CrTaO4 (I41md) by r2SCAN+U -> unit cell volume 261.6 Å³, number of atoms in the cell 24, volume per atom 10.90 Å³